DFT results

SrTeO4 (Pbcn), at T = 300 K by DFT-r2SCAN → median group velocity of heat-carrying phonons along the direction of lowest thermal conductivity 1.4 km s⁻¹, median lifetime of heat-carrying phonons along the direction of lowest thermal conductivity 14 ps
Ba2ZrTe2S2 (I4/mmm), at 600 K by r2SCAN+rVV10 → median speed of heat-carrying phonons along the highest-κ direction 2.0 km s⁻¹, median phonon lifetime (heat-carrying modes, κ_max direction) 2.4 ps
KLuS2 (R-3m), at T = 300 K by DFT-r2SCAN → median group velocity of heat-carrying phonons along the direction of lowest thermal conductivity 1.7 km s⁻¹, median lifetime of heat-carrying phonons along the direction of lowest thermal conductivity 31 ps
KYbSiS4 (P21), at T = 300 K by DFT-r2SCAN → median group velocity of heat-carrying phonons along the direction of lowest thermal conductivity 1.4 km s⁻¹, median lifetime of heat-carrying phonons along the direction of lowest thermal conductivity 20 ps
EuAl2S4 (Cccm), at T = 300 K by DFT-r2SCAN → median speed of heat-carrying phonons along the highest-κ direction 3.0 km s⁻¹, median phonon lifetime (heat-carrying modes, κ_max direction) 4.6 ps
AlSe (C2/m), at T = 300 K by r2SCAN+rVV10 → median group velocity of heat-carrying phonons along the direction of lowest thermal conductivity 0.93 km s⁻¹, median lifetime of heat-carrying phonons along the direction of lowest thermal conductivity 36 ps
Ba2ScAlS5 (Cmc21), at T = 600 K by r2SCAN+rVV10 → median speed of heat-carrying phonons along the highest-κ direction 1.6 km s⁻¹, median phonon lifetime (heat-carrying modes, κ_max direction) 3.8 ps
Ba2SrAl2As4 (C2/m), at T = 600 K by r2SCAN+rVV10 → median speed of heat-carrying phonons along the highest-κ direction 1.4 km s⁻¹, median phonon lifetime (heat-carrying modes, κ_max direction) 4.2 ps
PrOBr (P4/nmm), at T = 300 K by r2SCAN+rVV10 → median speed of heat-carrying phonons along the highest-κ direction 1.9 km s⁻¹, median phonon lifetime (heat-carrying modes, κ_max direction) 7.3 ps
BSeF (P3m1), at T = 300 K by r2SCAN+rVV10 → v_median of heat-carrying phonons 4.1 km s⁻¹
Mg2SiO4 (P-3m1), at 600 K by DFT-r2SCAN → median speed of heat-carrying phonons along the highest-κ direction 4.0 km s⁻¹, median phonon lifetime (heat-carrying modes, κ_max direction) 1.5 ps
Pt2AlCrO8 (Immm), at T = 600 K by DFT-r2SCAN → median group velocity of heat-carrying phonons along the direction of lowest thermal conductivity 2.4 km s⁻¹, median lifetime of heat-carrying phonons along the direction of lowest thermal conductivity 9.6 ps
MgHgS2 (Pmc21), at T = 300 K by DFT-r2SCAN → median speed of heat-carrying phonons along the highest-κ direction 2.1 km s⁻¹, median phonon lifetime (heat-carrying modes, κ_max direction) 3.1 ps
Cu2NiSnO4 (P2/m), at 600 K by r2SCAN+U → median group velocity of heat-carrying phonons along the direction of lowest thermal conductivity 2.1 km s⁻¹, median lifetime of heat-carrying phonons along the direction of lowest thermal conductivity 16 ps
moganite (SiO2) (C2/c), at 300 K by DFT-r2SCAN → median speed of heat-carrying phonons along the highest-κ direction 3.0 km s⁻¹, median phonon lifetime (heat-carrying modes, κ_max direction) 4.2 ps
Sr2ZnZrS5 (Cmc21), at T = 300 K by DFT-r2SCAN → median group velocity of heat-carrying phonons along the direction of lowest thermal conductivity 2.1 km s⁻¹, median lifetime of heat-carrying phonons along the direction of lowest thermal conductivity 16 ps
AgAuSe (P21), at T = 300 K by r2SCAN+rVV10 → median group velocity of heat-carrying phonons along the direction of lowest thermal conductivity 0.79 km s⁻¹, median lifetime of heat-carrying phonons along the direction of lowest thermal conductivity 13 ps
Rb2NaAlAs2 (Ibam), at T = 300 K by r2SCAN+rVV10 → median speed of heat-carrying phonons along the highest-κ direction 1.6 km s⁻¹, median phonon lifetime (heat-carrying modes, κ_max direction) 9.8 ps
MnS2 (P-3m1), at T = 600 K by r2SCAN+rVV10 → median group velocity of heat-carrying phonons along the direction of lowest thermal conductivity 0.92 km s⁻¹, median lifetime of heat-carrying phonons along the direction of lowest thermal conductivity 9.3 ps
CaFe2O4-type BaDy2O4, at T = 300 K by DFT-r2SCAN → median speed of heat-carrying phonons along the highest-κ direction 2.0 km s⁻¹, median phonon lifetime (heat-carrying modes, κ_max direction) 7.0 ps
SrMn2P2 (I4/mmm), at T = 300 K by DFT-r2SCAN → median group velocity of heat-carrying phonons along the direction of lowest thermal conductivity 1.9 km s⁻¹, median lifetime of heat-carrying phonons along the direction of lowest thermal conductivity 11 ps
monoclinic CuF2, at T = 300 K by DFT-r2SCAN → median group velocity of heat-carrying phonons along the direction of lowest thermal conductivity 1.6 km s⁻¹, median lifetime of heat-carrying phonons along the direction of lowest thermal conductivity 5.1 ps
CrSbO4 (Cmmm), at 300 K by r2SCAN+U → median group velocity of heat-carrying phonons along the direction of lowest thermal conductivity 2.8 km s⁻¹, median lifetime of heat-carrying phonons along the direction of lowest thermal conductivity 22 ps
CaTe3O8 (C2/c), at T = 600 K by DFT-r2SCAN → median speed of heat-carrying phonons along the highest-κ direction 2.2 km s⁻¹, median phonon lifetime (heat-carrying modes, κ_max direction) 4.6 ps